Simulation summary

| compound | symmetry | method | remark | total spin moment [μB per formula unit] |
|---|---|---|---|---|
| tetragonal BaLaTc₂O₅N | P4/mmm | HSE06 hybrid DFT | - | 0.00 |
| monoclinic barium hydroxide | Cc | r²SCAN+rVV10 | - | 0.00 |
| hexagonal CsXeF₃ | P6₃/mmc | r²SCANh | - | 0.00 |
| tetragonal CuInGeS₄ | I4̄ | r²SCAN+rVV10 | - | 0.00 |
| Rb2MnSn2O6 | C2221 | r2SCAN meta-GGA | another spin order may be lower | 4.99 |
| tetragonal CoPd₄Ni₂Au | P4mm | r2SCAN meta-GGA | another spin order may be lower | 5.01 |
| trigonal CaRh₂O₆ | P3̄1m | WC | other calculations of this phase find no net moment | 1.64 |
| orthorhombic TiHfW₂N₄ | Pmm2 | DFT (PBEsol) | - | 0.26 |